Computed values

1. monoclinic TiSi₆(BH₄)₄F₂₄ in C2, monoclinic: r2SCAN+rVV10 volume of the conventional unit cell (Z = 2) 1239 Å³, volume per atom 12.15 Å³
2. stannite Cu₂CdGeTe₄: DFT-PBEsol volume of the conventional unit cell (Z = 2) 447.1 Å³